* MoCrSi4 (space group C2/m): PBEsol unit cell volume (12 atoms) 149.8 Å³, volume per atom 12.49 Å³
* O<sub>3</sub>S<sub>6</sub>SeW<sub>2</sub> (space group #65): PET-OMat-S (machine-learned potential) unit cell volume (24 atoms) 547.4 Å³, volume per atom 22.81 Å³
* fcc Ca (space group Fm-3m): r²SCAN unit cell volume (4 atoms) 172.6 Å³
* Cr<sub>3</sub>Fe<sub>2</sub>O<sub>8</sub> (space group #12): r2SCAN+U unit cell volume (26 atoms) 288.3 Å³
* CaSr<sub>2</sub> (space group #139): r²SCAN unit cell volume (Z = 2) 312.5 Å³, volume per atom 52.08 Å³
* zinc-blende SeZn (space group #216): LDA unit cell volume 173.2 Å³, number of formula units Z 4, volume per atom 21.64 Å³
* In4TeSe2S (space group Cm): PBE+D3(BJ) unit cell volume (16 atoms) 475.9 Å³, volume per atom 29.74 Å³
* ScAl2N3 (space group Cm): PBE unit cell volume 285.5 Å³, number of atoms in the cell 24
* AsCdSbSn (space group #24): r²SCAN unit cell volume 505.1 Å³, number of atoms in the cell 16
* TiGeO4 (space group P21/c): PBEsol unit cell volume 121.3 Å³, number of formula units Z 2, volume per atom 10.11 Å³
* Sr2SF2 (space group P-3m1): r²SCAN unit cell volume 103.4 Å³, number of formula units Z 1
* HfMnSb (space group P63/mmc): r²SCAN unit cell volume (6 atoms) 113.8 Å³